{"formula": "MgBe2BP2O8(PO4)", "sg": "C2, #5", "xc": "HSE", "total spin moment [μB per formula unit]": 0.00}